Computed values

Q: What does DFT (r2SCAN) give for intermetallic Mg4In3Cd [P4/mmm]?
A: The formation energy is -0.1 eV per atom.

Task: estimate the r2SCAN+U result for CrSi2O5 [C2/m].
Answer: volume 14 Å³ per atom